Calculated properties

* RuZrCaO6 in P-31c: r²SCAN per-axis rms displacement of Ca atoms from equilibrium at 298 K 0.093 Å, per-axis rms displacement of Zr atoms from equilibrium at 298 K 0.117 Å, per-axis rms displacement of Ru atoms from equilibrium at 298 K 0.084 Å, per-axis rms displacement of O atoms from equilibrium at 298 K 0.099 Å
* Nb5Te8 in C2/m: r2SCAN+rVV10 mean atomic volume 26 Å^3/atom